Q: What does r²SCAN+D4 give for cubic InN?
A: The unit cell volume is 124.3 Å³ and the number of atoms in the cell is 8.

Task: estimate the GGA-PBEsol result for GaAlB2Sb4 [Amm2].
Answer: conventional cell volume 367.4 Å³ and number of formula units Z 2

Q: What does r²SCAN give for HgZn₅Se₆ [Pm, monoclinic]?
A: The unit-cell volume is 285.3 Å³, the number of atoms in the cell is 12 and the volume per atom is 23.77 Å³.

Task: estimate the GGA-PBE result for NbSi₇C₈ [R3m, rhombohedral].
Answer: cell volume V (hexagonal axes) 526.5 Å³ and number of atoms in the cell 48